Computed values

Crystal & Symmetry & Case & Functional & Remark & Result & observed \\
\hline
rhombohedral BiCaSrI & No. 160 & - & LAK & - & formation energy -1.33 eV/atom & - \\
InSbS2 & P2/m & - & DFT (PBEsol) & - & density 5.151 g/cm³; mean distance to the nearest neighbour 2.544 Å; lattice constant a 6.660 Å; lattice constant b 3.599 Å; lattice constant c 8.152 Å; β of the conventional cell 97.16 ° & - \\
WC-type VN & - & interstitial H atom (H_i) & r2SCAN meta-GGA & - & change of the cell's net moment with one H atom added 0.00 μB & - \\
Ba2ThTiS6 & C2/m & - & r²SCAN + spin-orbit coupling & - & valence spin splitting 0.00 meV; valence spin splitting coefficient α 0.00 eV Å; conduction spin splitting 0.00 meV; conduction spin splitting coefficient α 0.00 eV Å & - \\
monoclinic BaKAsS3 & No. 14 & - & r²SCAN+rVV10 & - & hole mass (at 10° from [101]) 0.94 m_e; hole mass (along b) 4.8 m_e; hole mass (at 9° from [10−1]) 5.1 m_e & - \\
rhombohedral GaSc3O6 & No. 148 & antisite Sc on the Ga sublattice (Sc_Ga), 3b lattice site, (x, y, z) = (0, 0, 0.5), growth limit where this defect forms most easily & r²SCAN with HSE06 band edges & further charges may be stable & formation energy with Fermi level in mid gap 0.04 eV & - \\
orthorhombic Ca2GeS3 & No. 71 & holes in the valence band & r²SCAN + spin-orbit coupling & - & Seebeck coefficient at 300 K (doping 1e+18 per cm³) 626 μV/K; Seebeck coefficient at 300 K (doping 1e+19 per cm³) 428 μV/K; Seebeck coefficient at 300 K (doping 1e+20 per cm³) 234 μV/K; Seebeck coefficient at 300 K (doping 1e+21 per cm³) 69 μV/K & - \\
monoclinic ZrY2LaN4 & No. 10 & - & r2SCAN meta-GGA & metallic, and in good metals electrons carry most of the heat & bulk over shear modulus 1.50; longitudinal sound speed 7.17 km/s; transverse sound speed 4.26 km/s; mean sound speed 4.72 km/s; Debye temperature 572 K; minimum lattice thermal conductivity 1.4 W/(m K) & - \\
monoclinic V2LiSe4 & No. 12 & - & r2SCAN meta-GGA & - & states at the Fermi level per eV per atom of its element (V 3d) 1.05; states at the Fermi level per eV per atom of its element (Se 4p) 0.18 & - \\
tetragonal Tl2AcO & No. 129 & - & r²SCAN+rVV10 & - & electrons per atom (filled shells, Tl 6p) 1.6; band centre from the Fermi level (filled shells, Tl 6p) -2.50 eV; electrons per atom (filled shells, O 2p) 4.6; band centre from the Fermi level (filled shells, O 2p) -4.54 eV & - \\
tetragonal Pd9NbZr2 & No. 123 & - & r2SCAN meta-GGA & - & site moments (Nb) 0.75 μB & - \\
ZnBeTe2 & Pna21 & - & r2SCAN meta-GGA & - & magnetic moment 0.00 μB/atom & - \\
tetragonal BiRu2La5 & No. 140 & - & r2SCAN meta-GGA & - & interband ε2 (0.5 eV) 77; interband ε2 (0.75 eV) 42; interband ε2 (1 eV) 22; interband ε2 (1.25 eV) 17; interband ε2 (1.5 eV) 16; interband ε2 (2 eV) 18 & - \\
Tl2BaMnBr6 & P21/c & - & r²SCAN+U+rVV10 & - & mean Bader charge (Tl) 0.69 e; mean Bader charge (Ba) 1.56 e; mean Bader charge (Mn) 1.38 e; mean Bader charge (Br) -0.72 e & - \\
rhombohedral InNa2AsI6 & No. 146 & - & HSE06 hybrid DFT & - & density 4.161 g/cm³; mean distance to the nearest neighbour 2.996 Å; lattice constant a 7.955 Å; lattice constant c 21.78 Å; mean distance from the As site to its 6 nearest neighbours 2.882 Å & - \\
triclinic TeSe & No. 1 & substitutional S impurity at the Se site (S_Se), 1a site, fractional coordinates 0.5, 0.23, 0.68, growth limit where the defect forms most readily & r²SCAN+rVV10 with HSE06 band edges & - & formation energy with Fermi level at valence band top (charge +2) 0.49 eV; formation energy with Fermi level at valence band top (charge +1) 0.69 eV; formation energy with Fermi level at valence band top (charge 0) 0.14 eV & - \\
monoclinic PdSr3Ba & No. 7 & - & r²SCAN+rVV10 & - & field gradient Vzz (Ba) -3.41 ×10²¹ V/m²; field gradient's asymmetry (Ba) 0.65; quadrupole coupling size (Ba) 19.5 MHz; highest NQR line (Ba) 10.4 MHz; field gradient Vzz (Pd) 2.58 ×10²¹ V/m²; field gradient's asymmetry (Pd) 0.34 & - \\
tetragonal Al8Mn4Ce & No. 139 & - & r2SCAN meta-GGA & - & elastic constant (C11) 227 GPa; elastic constant (C12) 17.8 GPa; elastic constant (C13) 28.2 GPa; elastic constant (C33) 183 GPa; elastic constant (C44) 72.2 GPa; elastic constant (C66) 63.0 GPa & - \\
FeRu6Sn14 & Im-3m & - & r2SCAN meta-GGA & - & volume 20.0 Å³/atom & - \\
Pd2Pt3Au & C2/m & - & r2SCAN meta-GGA & - & calculated band gap with spin-orbit coupling 0.00 eV & - \\
eta-Fe6W6C & - & - & r2SCAN meta-GGA & - & interband ε2 (0.5 eV) 111; interband ε2 (0.75 eV) 75; interband ε2 (1 eV) 60; interband ε2 (1.25 eV) 45; interband ε2 (1.5 eV) 41; interband ε2 (2 eV) 28 & - \\
NaLiSnF6 & P312 & - & HSE06+BSE & - & binding energy of the lowest direct exciton 2.675 eV; energy of the lowest bright exciton 5.425 eV; refractive index at 589 nm with excitons 1.508 & - \\
monoclinic NdI3O9 & No. 14 & substitutional N impurity at the O site (N_O), Wyckoff position 4e at (0.36, 0.09, 0.95) & r²SCAN with HSE06 band edges & further charges may be stable; 4f levels left out & transition level above valence band (+3/+1) 1.82 eV; transition level below conduction band (+3/+1) 3.09 eV; transition level above valence band (0/-1) 2.04 eV; transition level below conduction band (0/-1) 2.87 eV & - \\
orthorhombic TaHfN3 & No. 63 & - & B3LYP & - & calculated band gap 0.53 eV & - \\
amorphous In2O3 & - & C on O's site, mean over sites & HSE06 hybrid DFT & this method failed its lab check; a learned potential made the glass; often metastable & transition level above valence band (-1/-2) 2.53 eV; transition level below conduction band (-1/-2) -0.46 eV & - \\
tetragonal AlGaCu2La & No. 119 & - & r2SCAN meta-GGA & - & states at the Fermi level per eV per atom of its element (La 5d) 0.93; states at the Fermi level per eV per atom of its element (La 4f) 0.080; states at the Fermi level per eV per atom of its element (Cu 3d) 0.13; states at the Fermi level per eV per atom of its element (Ga 4s) 0.030; states at the Fermi level per eV per atom of its element (Ga 4p) 0.54; states at the Fermi level per eV per atom of its element (Al 3p) 0.50 & - \\
Re (0001) [P63/mmc]/HfO2 (111) [Fm-3m] & - & - & r²SCAN+rVV10 & this method failed a lab check: work of separation & work of separation 1.39 J/m² & - \\
Ba2PoO & P4/nmm & - & r²SCAN+rVV10 & - & calculated least direct gap with spin-orbit coupling 1.40 eV & - \\
Sr2Mn2O5 & Pbam & at 300 K & r²SCAN+U & - & frequency below which heat is carried (50%) 77 cm-1; frequency below which heat is carried (90%) 258 cm-1 & - \\
Zr3AlN (010) [Cmcm]/Sr2Nb2O7 (010) [Cmc21] & - & - & r²SCAN+rVV10 & - & shortest distance across 2.02 Å; interface dipole 0.39 eV & - \\
B1 ScS & - & - & r²SCAN+rVV10 & - & density 3.65 g/cm³; cohesive energy 5.80 eV/atom; states at Fermi level 0.503 per eV per atom & density 3.66 g/cm³ (x-ray) \\
TaO2 (110) [P42/mnm]/Sr3SiO (010) [Pnma] & - & - & r²SCAN+rVV10 & this method failed a lab check: work of separation & work of separation 2.08 J/m² & - \\